Computed values

formula; system; theory; remark; result
amorphous ZrO2; interstitial H; HSE06; "this method missed its lab check; a learned potential made the glass"; standard deviation over sites of the vertical level above valence band (charge -1 to 0) 0.18 eV
amorphous germanium-oxygen (33.3 at.% Ge and 66.7 at.% O); Nb_Ge; HSE06; "this method missed its lab check; a learned potential made the glass"; "standard deviation over sites of the vertical level above valence band (charge 0 to +1) 0.27 eV; standard deviation over sites of the vertical level above valence band (charge -1 to 0) 1.39 eV"
amorphous indium-gallium-zinc-oxygen (14.3 at.% In, 14.3 at.% Ga, 14.3 at.% Zn and 57.1 at.% O); In_Ga; HSE06; "this method missed its lab check; a learned potential made the glass; only 2 of 6 sites gave a value"; standard deviation over sites of the vertical level above valence band (charge -2 to -1) 0.04 eV
amorphous niobium-oxygen (28.6 at.% Nb and 71.4 at.% O); Bi_Nb; HSE06; "this method missed its lab check; a learned potential made the glass"; "standard deviation over sites of the vertical level above valence band (charge +1 to 0) 0.73 eV; standard deviation over sites of the vertical level above valence band (charge -1 to 0) 0.53 eV; standard deviation over sites of the vertical level above valence band (charge -1 to -2) 0.54 eV; standard deviation over sites of the vertical level above valence band (charge -2 to -1) 0.21 eV"
amorphous Si2N2O; Cl on O's site; HSE06; "this method missed its lab check in oxides; a learned potential made the glass"; standard deviation over sites of the vertical level above valence band (charge 0 to +1) 0.34 eV
amorphous tantalum-oxygen (28.6 at.% Ta and 71.4 at.% O); Br_i; HSE06; "this method missed its lab check; a learned potential made the glass"; "standard deviation over sites of the vertical level above valence band (charge 0 to +1) 0.45 eV; standard deviation over sites of the vertical level above valence band (charge 0 to -1) 0.31 eV; standard deviation over sites of the vertical level above valence band (charge -1 to 0) 0.36 eV"
a-Si3N4; S_N; HSE06; "this method missed its lab check in oxides; a learned potential made the glass; only 3 of 6 sites gave a value"; "standard deviation over sites of the vertical level above valence band (charge +1 to 0) 0.28 eV; standard deviation over sites of the vertical level above valence band (charge 0 to +1) 0.68 eV; standard deviation over sites of the vertical level above valence band (charge 0 to -1) 0.71 eV"
amorphous hafnium-silicon-oxygen (16.7 at.% Hf, 16.7 at.% Si and 66.7 at.% O); Cr_Si; HSE06; "this method missed its lab check; a learned potential made the glass; often inside a band"; "standard deviation over sites of the vertical level above valence band (charge 0 to +1) 0.20 eV; standard deviation over sites of the vertical level above valence band (charge -1 to -2) 0.38 eV"
amorphous lanthanum-silicon-oxygen (18.2 at.% La, 18.2 at.% Si and 63.6 at.% O); C_Si; HSE06; "this method missed its lab check; a learned potential made the glass"; "standard deviation over sites of the vertical level above valence band (charge -1 to 0) 1.20 eV; standard deviation over sites of the vertical level above valence band (charge -1 to -2) 0.47 eV; standard deviation over sites of the vertical level above valence band (charge -2 to -1) 0.28 eV"
amorphous titanium-oxygen (33.3 at.% Ti and 66.7 at.% O); Au_i; HSE06; "this method missed its lab check; a learned potential made the glass"; "standard deviation over sites of the vertical level above valence band (charge +3 to +2) 0.37 eV; standard deviation over sites of the vertical level above valence band (charge +2 to +3) 0.27 eV; standard deviation over sites of the vertical level above valence band (charge +2 to +1) 0.21 eV; standard deviation over sites of the vertical level above valence band (charge +1 to +2) 0.19 eV"
amorphous lanthanum-aluminum-oxygen (20 at.% La, 20 at.% Al and 60 at.% O); As_Al; HSE06; "this method missed its lab check; a learned potential made the glass; only 3 of 6 sites gave a value"; standard deviation over sites of the vertical level above valence band (charge 0 to +1) 0.18 eV
amorphous tungsten-oxygen (25 at.% W and 75 at.% O); F_O; HSE06; "this method missed its lab check; a learned potential made the glass"; standard deviation over sites of the vertical level above valence band (charge 0 to +1) 0.23 eV
amorphous aluminum-nitrogen (50 at.% Al and 50 at.% N); electrons trapped by the film itself; HSE06; "this method missed its lab check in oxides; a learned potential made the glass; often inside a band"; standard deviation over sites of the vertical level above valence band (charge -1 to -2) 0.19 eV